Computed values

Calculations on Ir6NbTi (space group P4/mmm) with PET-MAD-S 1.6 (machine-learned potential) yield a lowest zone-center optical phonon frequency (negative if imaginary) of 102.3 cm^-1.
With PET-MAD-S 1.6 (machine-learned potential), we obtain for MgBe4SSe4 (space group I-4m2) a lowest zone-center optical phonon frequency (negative if imaginary) of 66.68 cm^-1.
Calculations on IrSnTe (space group P21/c) (-1.5% biaxial strain in the (001) plane) with PET-OMat-S (machine-learned potential) yield a lowest zone-center optical phonon frequency (negative if imaginary) of 65.79 cm^-1.
With rVV10, we obtain for SnF4 (space group I-43m) a lowest zone-center optical phonon frequency (negative if imaginary) of -45.55 cm^-1.
With HSE06 hybrid DFT, we obtain for AuNi4Hf (space group F-43m) a lowest zone-center optical phonon frequency (negative if imaginary) of 122.9 cm^-1.
Calculations on NiSi2 (space group Fm-3m) (+2.25% biaxial strain in the (110) plane) with r2SCAN meta-GGA yield a lowest zone-center optical phonon frequency (negative if imaginary) of 281.7 cm^-1.
With GGA-PBEsol, we obtain for AlGa5Sb5As (space group P3m1) a lowest zone-center optical phonon frequency (negative if imaginary) of 28.78 cm^-1, a mean κ_lat (T = 300 K) of 18.46 W/(m K), a basal-plane (⊥ c) lattice thermal conductivity at T = 300 K of 21.34 W/(m K) and a κ_l,avg (300 K, no isotope scattering) of 18.81 W/(m K).
Calculations on Sc2InAlN4 (space group Pm) (-2% uniaxial strain along [010]) with r2SCAN meta-GGA yield a lowest zone-center optical phonon frequency (negative if imaginary) of 114.1 cm^-1, a direction-averaged optical dielectric constant of 5.858 and a mean long-wavelength refractive index of 2.420.
With GGA-PBEsol, we obtain for WMo5 (space group C2/m) a lowest zone-center optical phonon frequency (negative if imaginary) of 132.6 cm^-1.
With optB88-vdW, we obtain for MgHfNi2 (space group Fm-3m) a lowest zone-center optical phonon frequency (negative if imaginary) of 135.2 cm^-1.
With GFN1-xTB (tight binding), we obtain for Co3Si (space group P63/mmc) a lowest zone-center optical phonon frequency (negative if imaginary) of 104.4 cm^-1.
Calculations on ZnPb4S3Se2 (space group R3m) (using the Pb4CdS3Se2 cell parameters) with MACE-MPA-0 (machine-learned potential) yield a lowest zone-center optical phonon frequency (negative if imaginary) of -43.91 cm^-1.
With MACE-MPA-0 (machine-learned potential), we obtain for CoSn4 (space group Ccce) (on the lattice of AuSn4) a lowest zone-center optical phonon frequency (negative if imaginary) of 23.99 cm^-1.
Calculations on InRu2Y3 (space group P4/mmm) with GGA-PBEsol yield a lowest zone-center optical phonon frequency (negative if imaginary) of 65.59 cm^-1.
With GGA-PBEsol, we obtain for Nb2SrBa3O9 (space group P-3m1) a lowest zone-center optical phonon frequency (negative if imaginary) of -106.5 cm^-1.
With MACE-MPA-0 (machine-learned potential), we obtain for MnCdTe2 (space group Pmm2) (remark: not the ground state) a lowest zone-center optical phonon frequency (negative if imaginary) of 25.87 cm^-1.